PET-OMat-S (machine-learned potential) run on GeSi2C3 in I-4m2 finished: volume of the conventional unit cell (Z = 2) = 132.3 Å³, volume per atom = 11.02 Å³
MACE-MPA-0 (machine-learned potential) run on trigonal Al3 Ga2 In1 N6 in P3m1 finished: volume of the unit cell = 141.6 Å³, number of formula units Z = 1, volume per atom = 11.80 Å³